Simulation summary

We ran r2SCAN+rVV10 on monoclinic Sr₆Sb₂N (space group P2₁/c) and found that its Sb-site V_zz is 5.78 ×10²¹ V/m², its Sb-site field-gradient asymmetry parameter is 0.68, its magnitude of C_Q(Sb) is 75.9 MHz, its highest Sb NQR frequency is 21.2 MHz, its N-site V_zz is 0.15 ×10²¹ V/m² and its N-site field-gradient asymmetry parameter is 0.17.

When rhombohedral Sc₂SnN (scandium tin nitride) (space group R3̄m) is calculated with r²SCAN, the N-site V_zz is 0.16 ×10²¹ V/m², the N-site field-gradient asymmetry parameter is 0.00, the magnitude of C_Q(N) is 0.077 MHz and the highest N NQR frequency is 0.058 MHz.

We ran r²SCAN on Na4(SeO4)2·3H2O (space group Fdd2) and found that its Se-site V_zz is -1.11 ×10²¹ V/m² and its Se-site field-gradient asymmetry parameter is 0.92.

We ran r²SCAN on Y3In2Ga2 (space group C2/m) and found that its In-site V_zz is -7.69 ×10²¹ V/m², its In-site field-gradient asymmetry parameter is 0.54, its magnitude of C_Q(In) is 144 MHz, its highest In NQR frequency is 23.4 MHz, its Ga-site V_zz is 3.09 ×10²¹ V/m² and its Ga-site field-gradient asymmetry parameter is 0.41.

When orthorhombic Na₂SnGeSe₄ (space group Pmn2₁) is calculated with r2SCAN+rVV10, the Na-site V_zz is -0.53 ×10²¹ V/m², the Na-site field-gradient asymmetry parameter is 0.55, the magnitude of C_Q(Na) is 1.34 MHz, the highest Na NQR frequency is 0.702 MHz, the Sn-site V_zz is -17.5 ×10²¹ V/m² and the Sn-site field-gradient asymmetry parameter is 0.43.

When Rb2AcBiSe4 (space group P2/m) is calculated with r2SCAN+rVV10, the Bi-site V_zz is -3.38 ×10²¹ V/m², the Bi-site field-gradient asymmetry parameter is 0.92, the magnitude of C_Q(Bi) is 34.5 MHz, the highest Bi NQR frequency is 5.34 MHz, the Ac-site V_zz is 12.1 ×10²¹ V/m² and the Ac-site field-gradient asymmetry parameter is 0.41.

When monoclinic Pd₂GaAs (palladium gallium arsenide) (space group P2₁/c) is calculated with r²SCAN, the Ga-site V_zz is -4.46 ×10²¹ V/m², the Ga-site field-gradient asymmetry parameter is 0.70, the magnitude of C_Q(Ga) is 18.4 MHz, the highest Ga NQR frequency is 9.95 MHz, the As-site V_zz is -7.42 ×10²¹ V/m² and the As-site field-gradient asymmetry parameter is 0.12.

When monoclinic Li₂Mn₃RhO₈ (lithium manganese rhodium oxide) (space group C2/m) is calculated with r2SCAN+U, the Li-site V_zz is -0.064 ×10²¹ V/m², the Li-site field-gradient asymmetry parameter is 0.10, the magnitude of C_Q(Li) is 0.062 MHz, the highest Li NQR frequency is 0.031 MHz, the Rh-site V_zz is 3.02 ×10²¹ V/m² and the Rh-site field-gradient asymmetry parameter is 0.37.

When orthorhombic intermetallic CaCu₂ZnAl (space group Imm2) is calculated with r²SCAN, the Ca-site V_zz is 1.12 ×10²¹ V/m², the Ca-site field-gradient asymmetry parameter is 0.23, the magnitude of C_Q(Ca) is 1.11 MHz, the highest Ca NQR frequency is 0.236 MHz, the Zn-site V_zz is 3.26 ×10²¹ V/m² and the Zn-site field-gradient asymmetry parameter is 0.56.

When orthorhombic intermetallic Zr₅Ir₆In (space group Immm) is calculated with r²SCAN, the In-site V_zz is 4.89 ×10²¹ V/m², the In-site field-gradient asymmetry parameter is 0.68, the magnitude of C_Q(In) is 91.3 MHz and the highest In NQR frequency is 14.6 MHz.

We ran r2SCAN+U on BiNi2BP2O10 (space group P21/m) and found that its Bi-site V_zz is -66.6 ×10²¹ V/m², its Bi-site field-gradient asymmetry parameter is 0.38, its magnitude of C_Q(Bi) is 679 MHz, its highest Bi NQR frequency is 112 MHz, its Ni-site V_zz is 3.96 ×10²¹ V/m² and its Ni-site field-gradient asymmetry parameter is 0.93.

When orthorhombic Ba₂Ta₂TeO₁₀ (space group Pbca) is calculated with r²SCAN, the Ba-site V_zz is -4.18 ×10²¹ V/m², the Ba-site field-gradient asymmetry parameter is 0.79, the magnitude of C_Q(Ba) is 23.9 MHz, the highest Ba NQR frequency is 13.1 MHz, the Ta-site V_zz is 14.3 ×10²¹ V/m² and the Ta-site field-gradient asymmetry parameter is 0.68.